[r2SCAN+rVV10] MgTe (space group F-43m), (100) surface: specific surface energy = 0.6 J/m2
[r²SCAN] cubic potassium lithium nickel fluoride K₂LiNiF₆ (space group Fm-3m, no. 225), rubidium-on-potassium substitution, 1 in 6: density of states within about 0.4 eV of the Fermi energy = 0.143 states/eV per atom, electron spin polarization in an energy window around E_F = -31.20 %, total magnetization of the cell = 6.298 Bohr magnetons, max. atomic spin moment m_s = 2.155 Bohr magnetons
[r²SCAN] Mo2CuGa2Al3 (space group P-4m2, no. 115): net magnetic moment μ = 0.0 Bohr magnetons per atom
[HSE] Co6Cu (space group C2/m, no. 12), Ru_{Co} center (next to 10 Co and 2 Cu), site fraction 1/30: density of states within about 0.4 eV of the Fermi energy = 0.271 states/eV per atom, electron spin polarization in an energy window around E_F = -21.54 %, total magnetization of the cell = 56.67 Bohr magnetons, max. atomic spin moment m_s = 2.135 Bohr magnetons
[r2SCAN+rVV10] CsCuHfTe3 (space group P2_1/m, no. 11): abs(C_Q) for Cu = 11.1 MHz, Cu NQR frequency ν_NQR (highest line) = 5.53 MHz, principal component of the electric field gradient at the hafnium site = -9.52 ×10²¹ V/m², asymmetry parameter of the electric field gradient at Hf = 0.05, abs(C_Q) for Hf = 776 MHz, Hf NQR frequency ν_NQR (highest line) = 166 MHz
[r2SCAN+SOC] SiAsSe3 (space group R-3, no. 148): undoped Seebeck coefficient at 900 K = 46 uV/K
[r2SCAN+rVV10] BaP15 (space group P-1, no. 2): elastic constant C24 = 10.7 GPa, elastic constant C25 = -4.1 GPa, elastic constant C26 = 41.0 GPa, elastic constant C34 = -1.0 GPa, elastic constant C35 = 3.0 GPa, elastic constant C36 = 0.3 GPa
[r2SCAN+rVV10] hexagonal YCu5 (0001)/cubic AcH2 (111): ideal work of separation (W_sep) = 2.00 J/m2, smallest cross-interface atomic separation = 1.72 Å, contact potential V_c = 2.33 eV
[r2SCAN+rVV10] Si0.83La0.1Al0.07OxNy glass (N/(N+O) = 0.62) (remark: a learned potential made the glass): harmonic vibrational heat capacity per unit mass at 100 K = 0.177 J/g·K, harmonic vibrational heat capacity per unit mass at 150 K = 0.303 J/g·K, harmonic vibrational heat capacity per unit mass at 200 K = 0.417 J/g·K, harmonic vibrational heat capacity per unit mass at 250 K = 0.515 J/g·K, harmonic vibrational heat capacity per unit mass at 300 K = 0.597 J/g·K, harmonic vibrational heat capacity per unit mass at 400 K = 0.720 J/g·K
[GGA-PBEsol] MgHgTe2 (space group I-42d), at 1 GPa: calculated energy gap = 0.9 eV
[r2SCAN+D3(BJ)] C10H10Fe (space group P21/c), at 1 GPa: longest center-to-vertex distance in the Fe coordination polyhedron = 2.034 Å, relative volume variation = -6.751 %
[r2SCAN+rVV10] Rb2PdP2 (space group Cmcm): conduction-band density-of-states effective mass = 3.1 m₀, effective density of states for electrons at T = 300 K = 1.4e+20 cm^-3, gap to the next-higher conduction band = 0.12 eV, hole effective mass = 0.86 m₀, m_dh* = 4.3 m₀, effective density of states in the valence band at 300 K = 2.2e+20 cm^-3
[r²SCAN] Zr3Co2Ir (space group Cmmm, no. 65): interband imaginary permittivity ε″ at 3 eV = 18, interband imaginary permittivity ε″ at 5 eV = 13
[r²SCAN] TaBe12 (space group I4/mmm): elastic constant C11 = 395 GPa, elastic constant C12 = -13.4 GPa, elastic constant C13 = 60.4 GPa, elastic constant C33 = 264 GPa, elastic constant C44 = 162 GPa, elastic constant C66 = 136 GPa
[r2SCAN+rVV10] Ca15CrMn2Bi6N6 (001) (space group P4/mmm, no. 123): specific surface energy = 1.0 J/m2
[r²SCAN] YRu2Ga2B (space group P4/mmm), neutral B-on-Ga antisite, 24-atom cell: density of states within about 0.4 eV of the Fermi energy = 0.318 states/eV per atom